Simulation summary

magnesium zirconium nitride (MgZrN2) in R-3m, #166 / r2SCAN / isochoric heat capacity (50 K): 6.4 J/(mol K) / isochoric heat capacity (100 K): 25.2 J/(mol K) / isochoric heat capacity (200 K): 58.4 J/(mol K) / isochoric heat capacity (298 K): 76.0 J/(mol K) / isochoric heat capacity (600 K): 92.8 J/(mol K) / isochoric heat capacity (1000 K): 97.2 J/(mol K)
intermetallic Sr2Ag in C2/m, #12 / r2SCAN / energy above hull: 26 meV/atom / cohesive energy: 2.32 eV/atom / states at Fermi level: 0.79 per eV per atom / unenhanced Sommerfeld coefficient: 5.61 mJ/(mol K²) / density: 3.86 g/cm³
Cr2SiOSe4 in R3m, #160 / PET-OMat, harmonic, on a structure that the potential relaxed and DFT didn't / ratio of the lowest phonon gap's upper edge to its lower (1 if there is no gap) by a learned potential: 1.05 / zero-point energy by a learned potential: 44.9 meV per atom / vibrational entropy at 298 K by a learned potential: 240.8 J/(mol K)
intermetallic NbAuLi in Cmme, #67 / PBEsol+DMFT / electronic heat capacity coefficient γ: 4.005 mJ/(mol K²)
amorphous Zr50Cu50 / r2SCAN (remark: a learned potential made the glass) / states at Fermi level: 0.81 per eV per atom / bare Sommerfeld coefficient: 2.3 ×10⁻⁴ k_B/K per atom
cobalt-zirconium-boron metallic glass (73 at.% Co, 5 at.% Zr and 22 at.% B) / r2SCAN (remark: a learned potential made the glass) / vibrational entropy at 300 K: 2.99 k_B per atom / zero-point energy: 49.8 meV/atom
barium tungsten iron phosphide (BaWFeP2) in I-4m2, #119 / PBEsol+DMFT / electronic heat capacity coefficient γ: 30.410 mJ/(mol K²)
tantalum cobalt selenide (TaCoSe5) in Cmcm, #63, +0.75% uniaxial deformation along [100] / PBEsol+DMFT / electronic heat capacity coefficient γ: 9.996 mJ/(mol K²)
rhodium gallium boride (Rh2GaB2) in I4/mmm, #139 / r2SCAN / energy above hull: 97 meV/atom / cohesive energy: 5.59 eV/atom / states at Fermi level: 0.31 per eV per atom / unenhanced Sommerfeld coefficient: 3.70 mJ/(mol K²) / density: 8.91 g/cm³
gallium sulfide (GaS) in P-6m2, #187 / r²SCAN+rVV10 / vibrational entropy (50 K): 6.0 J/(mol K) / vibrational entropy (100 K): 18.2 J/(mol K) / vibrational entropy (200 K): 40.6 J/(mol K) / vibrational entropy (298 K): 57.4 J/(mol K) / vibrational entropy (600 K): 90.2 J/(mol K) / vibrational entropy (1000 K): 115.2 J/(mol K); vs experimental value: GaS (P63/mmc): standard entropy = 13.8 cal/(mol K) (298 K)
barium antimonide (Ba2Sb) in I4/mmm, #139 / r²SCAN+rVV10 / vibrational entropy (50 K): 39.6 J/(mol K) / vibrational entropy (100 K): 82.8 J/(mol K) / vibrational entropy (200 K): 132.0 J/(mol K) / vibrational entropy (298 K): 161.4 J/(mol K) / vibrational entropy (600 K): 213.6 J/(mol K) / vibrational entropy (1000 K): 251.7 J/(mol K)
BaCa2Mg2In2 in R-3m / r2SCAN / energy above hull: 20 meV/atom / cohesive energy: 2.44 eV/atom / states at Fermi level: 0.30 per eV per atom / unenhanced Sommerfeld coefficient: 5.04 mJ/(mol K²) / density: 3.55 g/cm³
LaGdSi2I2 in P3m1, #156 / r²SCAN+rVV10 / energy above hull: 9 meV/atom / cohesive energy: 4.73 eV/atom / states at Fermi level: 0.30 per eV per atom / unenhanced Sommerfeld coefficient: 4.26 mJ/(mol K²) / density: 5.76 g/cm³ / formation energy with spin-orbit coupling: -1.209 eV/atom
intermetallic BaCa2Bi2 in P-3m1, #164 / r²SCAN+rVV10 / vibrational entropy (50 K): 46.5 J/(mol K) / vibrational entropy (100 K): 105.5 J/(mol K) / vibrational entropy (200 K): 182.5 J/(mol K) / vibrational entropy (298 K): 230.5 J/(mol K) / vibrational entropy (600 K): 316.5 J/(mol K) / vibrational entropy (1000 K): 379.5 J/(mol K)
L21 Zr2TiAl, (110) surface, 4.8 Å thin film / PBEsol+DMFT / electronic heat capacity coefficient γ: 20.376 mJ/(mol K²)
lanthanum yttrium selenide (La4YSe7) in Cm, #8 / r²SCAN+rVV10 / energy above hull: 24 meV/atom / cohesive energy: 5.64 eV/atom / states at Fermi level: 0.15 per eV per atom / unenhanced Sommerfeld coefficient: 4.3 mJ/(mol K²) / density: 5.72 g/cm³
intermetallic Co3Bi in I4/mmm, #139 / PBEsol+DMFT / electronic heat capacity coefficient γ: 79.48 mJ/(mol K²)
intermetallic Co3Pd4Ni in Pmm2, #25, -1% uniaxial deformation along [010] / PBEsol+DMFT / electronic heat capacity coefficient γ: 287.84 mJ/(mol K²)
intermetallic TbNiAl in P-62m, #189 / r2SCAN / energy above hull: 6 meV/atom / states at Fermi level: 0.73 per eV per atom / unenhanced Sommerfeld coefficient: 5.16 mJ/(mol K²) / density: 7.53 g/cm³
yttrium silver copper fluoride (YAg2CuF8) in P-1, #2 / r²SCAN+U / energy above hull: 61 meV/atom / states at Fermi level: 0.32 per eV per atom / unenhanced Sommerfeld coefficient: 9.1 mJ/(mol K²) / density: 5.32 g/cm³
intermetallic Co2Ag in I4/mmm, #139 / PBEsol+DMFT / electronic heat capacity coefficient γ: 96.24 mJ/(mol K²)
intermetallic CaLa2NiPt8 in R-3m, #166 / r2SCAN / energy above hull: 94 meV/atom / cohesive energy: 5.86 eV/atom / states at Fermi level: 0.55 per eV per atom / unenhanced Sommerfeld coefficient: 15.5 mJ/(mol K²) / density: 14.34 g/cm³ / formation energy with spin-orbit coupling: -0.827 eV/atom
Rh6CuNiAl4 in I4/mmm, +2.4% biaxial strain in the (001) plane, other dimensions held / PBEsol+DMFT / electronic heat capacity coefficient γ: 31.49 mJ/(mol K²)
intermetallic TiFe2Al in Fm-3m, #225 / PBEsol+DMFT / electronic heat capacity coefficient γ: 20.244 mJ/(mol K²)